1. Ni9Ga2Sn (P4/mmm): r2SCAN spin contribution to the total magnetic moment with SOC 2.32 μB per formula unit
2. CaIrPt (Imma): r2SCAN spin contribution to the total magnetic moment with SOC 0.00 μB per formula unit